Simulation summary

- GaY₂SiI₂ [P3m1, No. 156]: r2SCAN, for the best-conducting or the mean polarisation photon energy at which the interband ε2 reaches 1 for the best-conducting or the mean polarization 0.49 eV